Simulation summary

Q: What does r2SCAN+U give for O6Tc2W (P42/mnm)?
A: The largest atomic magnetic moment is 1.59 μB, the magnetisation μ0M is 0.00 T and the FM stabilisation energy against the most favourable competing order is -107 meV per magnetic atom.